{"formula": "Ta2VC3", "sg": "P-3m1", "xc": "DFT (PBE)", "volume of the unit cell (Z = 1) [Å³]": 63.24}